* Cu2HgGeS4(001) [I-42m]/SrTiO3(100) [Pm-3m] stack: r²SCAN+rVV10 separation work 0.87 J m⁻², shortest nearest-neighbour distance across the interface 1.93 angstrom, dipole potential step across the interface -0.21 eV
* K(110)/CoSi(110) (FeSi type): r²SCAN+rVV10 ideal work of separation (W_sep) 1.31 J m⁻², interfacial work of adhesion (bounded above by 2γ of the metal) 0.26 J m⁻², contact angle 0 °, separation between the metal and substrate slabs 1.97 angstrom
* Fm-3m Ag(111) on Ibam Ba2ZnBi2(010): r²SCAN+rVV10 (remark: this method failed a lab check: work of separation) separation work 1.04 J m⁻²